Compound	Symmetry	Method	Cell volume [Å³]	Number of formula units Z
ScGaTe3	Cmc21	r2SCAN+D3(BJ)	621.5	4